At the r2SCAN level, CmSbS (P4/nmm) shows a hull distance of 18 meV/atom, an atomization energy per atom of 4.65 eV/atom, an electronic density of states at the Fermi level N(E_F) of 0.07 per eV per atom, a bare Sommerfeld coefficient of 0.20 ×10⁻⁴ k_B/K per atom, a mass per unit volume of 8.97 g/cm³ and a total moment μ_tot of 0.00 μB per formula unit. At the PBEsol+DMFT level, ordered Hf0.75Ti0.25ZrO (P3m1) shows a Sommerfeld coefficient γ of 2.079 mJ/(mol K²). According to PBEsol+DMFT, TiSe2 (P6_3mc) has a Sommerfeld coefficient γ of 2.271 mJ/(mol K²). According to PBEsol+DMFT, Hf4Ir4Co4ZnIn3 (P-43m) has a Sommerfeld coefficient γ of 75.49 mJ/(mol K²). At the PBEsol+DMFT level, Fe3Ge (Pm-3m) shows a Sommerfeld coefficient γ of 137.52 mJ/(mol K²). At the r2SCAN level, Hf2TiN (Immm) shows a S_vib at 50 K of 10.4 J/(mol K), a S_vib at 100 K of 36.4 J/(mol K), a S_vib at 200 K of 80.0 J/(mol K), a S_vib at 298 K of 112.0 J/(mol K), a S_vib at 600 K of 175.6 J/(mol K) and a S_vib at 1000 K of 225.2 J/(mol K). At the r2SCAN level, NiPd2Ga8 (C2/m) shows a hull distance of 78 meV/atom, an atomization energy per atom of 3.51 eV/atom, an electronic density of states at the Fermi level N(E_F) of 0.26 per eV per atom, a bare Sommerfeld coefficient of 6.8 mJ/(mol K²) and a mass per unit volume of 7.86 g/cm³. At the r2SCAN+rVV10 level, Hg3Te2S (Cmc2_1) shows a S_vib at 50 K of 93.6 J/(mol K), a S_vib at 100 K of 165.0 J/(mol K), a S_vib at 200 K of 256.2 J/(mol K), a S_vib at 298 K of 313.2 J/(mol K), a S_vib at 600 K of 415.8 J/(mol K) and a S_vib at 1000 K of 492.0 J/(mol K). At the r2SCAN level, NbV2Rh3 (P4/mmm) shows a hull distance of 43 meV/atom, an atomization energy per atom of 5.78 eV/atom, an electronic density of states at the Fermi level N(E_F) of 0.73 per eV per atom, a bare Sommerfeld coefficient of 10.32 mJ/(mol K²) and a mass per unit volume of 9.76 g/cm³. At the PBEsol+DMFT level, PdPt3Se8 (R-3) shows a Sommerfeld coefficient γ of 14.80 mJ/(mol K²). According to PBEsol+DMFT, Ti2W2CoAl7 (Imm2) has a Sommerfeld coefficient γ of 25.01 mJ/(mol K²). At the r2SCAN level, La2OsAgC (P4/mmm) shows a hull distance of 1 meV/atom, an atomization energy per atom of 5.61 eV/atom, an electronic density of states at the Fermi level N(E_F) of 0.48 per eV per atom, a bare Sommerfeld coefficient of 5.65 mJ/(mol K²), a mass per unit volume of 8.69 g/cm³ and a formation energy per atom including spin-orbit coupling of -0.315 eV/atom. According to PBEsol+DMFT, SrScNi2Ga2 (P-3m1) has a Sommerfeld coefficient γ of 12.846 mJ/(mol K²). At the PET-OMAD-S (machine-learned potential) level, Sr3BiO (Pm-3m) shows a min. optical phonon freq. at Γ (imag. as negative) of 77.36 cm-1, a mean linear expansion coefficient α at 300 K of 28.08 ppm/K, a mode-averaged Grüneisen parameter at T = 300 K of 2.164, a constant-pressure heat capacity (Cp) at 300 K of 126.65 J/(mol K) and a 298.15 K entropy of 211.05 J/(mol K). According to r2SCAN+rVV10, SrAg2SnSeS3 (P1) has a C_V at 50 K of 87.2 J/(mol K), a C_V at 100 K of 138.4 J/(mol K), a C_V at 200 K of 176.8 J/(mol K), a C_V at 298 K of 188.0 J/(mol K), a C_V at 600 K of 196.8 J/(mol K) and a C_V at 1000 K of 198.4 J/(mol K). According to r2SCAN, Ti2BC (Cmcm) has a hull distance of 34 meV/atom, an atomization energy per atom of 6.74 eV/atom, an electronic density of states at the Fermi level N(E_F) of 0.36 per eV per atom, a bare Sommerfeld coefficient of 3.36 mJ/(mol K²) and a mass per unit volume of 4.68 g/cm³.